When potassium tantalum oxide (R-3) is calculated with TM, the ΔE relative to Pm-3m is 72.58 meV/atom.